Computed values

formula	space group	theory	result
K3VSi2O7	Cmcm	r²SCAN+U	electric field gradient V_zz at V -7.80 ×10²¹ V/m²; V quadrupolar asymmetry parameter η_Q 0.09; magnitude of the V quadrupole coupling constant 9.81 MHz; highest-frequency V NQR line 2.10 MHz; electric field gradient V_zz at Si 2.52 ×10²¹ V/m²; Si quadrupolar asymmetry parameter η_Q 0.48
CsTlSbF5	Cmcm	r2SCAN	electric field gradient V_zz at Cs -3.26 ×10²¹ V/m²; Cs quadrupolar asymmetry parameter η_Q 0.67; magnitude of the Cs quadrupole coupling constant 0.270 MHz; highest-frequency Cs NQR line 0.055 MHz; electric field gradient V_zz at Tl 1.69 ×10²¹ V/m²; Tl quadrupolar asymmetry parameter η_Q 0.11
intermetallic BaAg2Au	R3m	r2SCAN	electric field gradient V_zz at Ba -6.85 ×10²¹ V/m²; Ba quadrupolar asymmetry parameter η_Q 0.00; magnitude of the Ba quadrupole coupling constant 39.1 MHz; highest-frequency Ba NQR line 19.5 MHz
intermetallic Ba2AgAu	P21/m	r2SCAN	electric field gradient V_zz at Ag -6.02 ×10²¹ V/m²; Ag quadrupolar asymmetry parameter η_Q 0.97
TlCr2Br6 (thallium chromium bromide)	P-31m	r²SCAN+U+rVV10	electric field gradient V_zz at Br -22.8 ×10²¹ V/m²; Br quadrupolar asymmetry parameter η_Q 0.22; magnitude of the Br quadrupole coupling constant 170 MHz; highest-frequency Br NQR line 85.8 MHz
intermetallic Fe14CoNi	Cmmm	r2SCAN	electric field gradient V_zz at Co 3.23 ×10²¹ V/m²; Co quadrupolar asymmetry parameter η_Q 0.21; magnitude of the Co quadrupole coupling constant 32.8 MHz; highest-frequency Co NQR line 6.99 MHz; electric field gradient V_zz at Ni 1.58 ×10²¹ V/m²; Ni quadrupolar asymmetry parameter η_Q 0.34
ThGe2 (thorium germanide)	Cmmm	r2SCAN	electric field gradient V_zz at Th -11.6 ×10²¹ V/m²; Th quadrupolar asymmetry parameter η_Q 0.23; magnitude of the Th quadrupole coupling constant 874 MHz; highest-frequency Th NQR line 260 MHz
intermetallic Y3Mg2Pd3	P63/mcm	r2SCAN	electric field gradient V_zz at Y 2.86 ×10²¹ V/m²; Y quadrupolar asymmetry parameter η_Q 0.78; electric field gradient V_zz at Mg 0.03 ×10²¹ V/m²; electric field gradient V_zz at Pd 9.46 ×10²¹ V/m²; Pd quadrupolar asymmetry parameter η_Q 0.28; magnitude of the Pd quadrupole coupling constant 151 MHz
intermetallic BaCaAu2	P4/mmm	r2SCAN	electric field gradient V_zz at Ba -6.49 ×10²¹ V/m²; Ba quadrupolar asymmetry parameter η_Q 0.00; magnitude of the Ba quadrupole coupling constant 37.1 MHz; highest-frequency Ba NQR line 18.5 MHz; electric field gradient V_zz at Ca 2.60 ×10²¹ V/m²; Ca quadrupolar asymmetry parameter η_Q 0.00
Ba5YS6 (barium yttrium sulfide)	C2/m	r²SCAN+rVV10	electric field gradient V_zz at Y 0.23 ×10²¹ V/m²; Y quadrupolar asymmetry parameter η_Q 0.17
ScHf2P2 (scandium hafnium phosphide)	P4/mbm	r2SCAN	electric field gradient V_zz at Sc -3.98 ×10²¹ V/m²; Sc quadrupolar asymmetry parameter η_Q 0.00; magnitude of the Sc quadrupole coupling constant 21.2 MHz; highest-frequency Sc NQR line 4.54 MHz; electric field gradient V_zz at Hf -12.7 ×10²¹ V/m²; Hf quadrupolar asymmetry parameter η_Q 0.12
Cs3Rb2CeF9 (cesium rubidium cerium fluoride)	P-3m1	r2SCAN	electric field gradient V_zz at Rb -0.162 ×10²¹ V/m²; Rb quadrupolar asymmetry parameter η_Q 0.00; magnitude of the Rb quadrupole coupling constant 0.524 MHz; highest-frequency Rb NQR line 0.262 MHz; electric field gradient V_zz at Ce -10.9 ×10²¹ V/m²; Ce quadrupolar asymmetry parameter η_Q 0.00
intermetallic MnPd4Al	C2/m	r2SCAN	electric field gradient V_zz at Mn 0.50 ×10²¹ V/m²; Mn quadrupolar asymmetry parameter η_Q 0.78; magnitude of the Mn quadrupole coupling constant 3.96 MHz; highest-frequency Mn NQR line 1.08 MHz; electric field gradient V_zz at Al -0.46 ×10²¹ V/m²; Al quadrupolar asymmetry parameter η_Q 0.93
intermetallic La6In5Al	Immm	r2SCAN	electric field gradient V_zz at Al 0.19 ×10²¹ V/m²; Al quadrupolar asymmetry parameter η_Q 0.50; magnitude of the Al quadrupole coupling constant 0.668 MHz; highest-frequency Al NQR line 0.192 MHz
La5GeS4	I4/m	r²SCAN+rVV10	electric field gradient V_zz at Ge 2.60 ×10²¹ V/m²; Ge quadrupolar asymmetry parameter η_Q 0.00; magnitude of the Ge quadrupole coupling constant 12.3 MHz; highest-frequency Ge NQR line 2.06 MHz; electric field gradient V_zz at S -0.40 ×10²¹ V/m²; S quadrupolar asymmetry parameter η_Q 0.84
BaBeNpS4 (barium beryllium neptunium sulfide)	P21/m	r2SCAN	electric field gradient V_zz at Ba -6.84 ×10²¹ V/m²; Ba quadrupolar asymmetry parameter η_Q 0.87; magnitude of the Ba quadrupole coupling constant 39.0 MHz; highest-frequency Ba NQR line 21.8 MHz; electric field gradient V_zz at Be -0.025 ×10²¹ V/m²; Be quadrupolar asymmetry parameter η_Q 0.59